First-principles data

* GeTe (Cmc21, no. 36), using the SiTe cell parameters: rVV10 lowest optical phonon at the zone centre (negative if imaginary) 15.66 cm⁻¹
* FePdSbO6 (P-31c, no. 163): r2SCAN+U elastic constant (C11) 362 GPa, elastic constant (C12) 148 GPa, elastic constant (C13) 132 GPa, elastic constant (C33) 218 GPa, elastic constant (C44) 103 GPa, elastic constant (C15) -19.2 GPa
* Al7GeC4O4 (R3m, no. 160), intermediate pair configuration: HSE theoretical widest gap near the Fermi level 0.388 eV, theoretical gap between filled and empty levels 0.388 eV
* ZrTa2C2 (R-3m, no. 166): r²SCAN bulk modulus 252 GPa
* LaY2Cu (P4mm, no. 99): r²SCAN colour CIELAB (L*) 78, colour CIELAB (a*) 1, colour CIELAB (b*) 3, colour CIELAB (C*) 3
* Mg4Rh7P6 (Im-3m): r²SCAN superconducting gap 0.026 meV, London penetration depth 96 nm, coherence length 1900 nm, Sommerfeld coefficient with phonon enhancement 16 mJ/(K² mol of formula units), states of both spins at Fermi level 0.30 per eV per atom, plasma energy 2.4 eV
* NbNi (Cmcm, no. 63): GGA-PBEsol bulk modulus 206 GPa
* Cs2Ni2RhS4 (Fmmm, no. 69): r2SCAN+rVV10 states at the Fermi level 0.23 per eV per atom
* tetragonal ZnV2O4, biaxially strained by +3% in the (001) plane, cell otherwise fixed: GGA-PBEsol mean distance to the nearest neighbour 2.002 Å, shortest distance from V to its first shell of neighbours 2.032 Å, longest distance from V to its first shell of neighbours 2.038 Å
* Na2TlPbCl6 (R3, no. 146): r2SCAN+rVV10 electron density of states mass 7.0 m_e, effective density of conduction states at 300 K 4.7e+20 per cm³, distance to the next conduction band of its spin 3.50 eV, hole mass 5.3 m_e, hole density of states mass 4.4 m_e, effective density of valence states at 300 K 2.3e+20 per cm³
* TaRuSi (P21/m, no. 11), neutral Ta-site vacancy (next to 7 Ru and 5 Si), periodic cell with 36 atoms: HSE density of states within about 0.4 eV of the Fermi level 0.462 states/eV per atom
* FeNiSi (P63/mmc, no. 194): r²SCAN net magnetic moment 0.00 μB/atom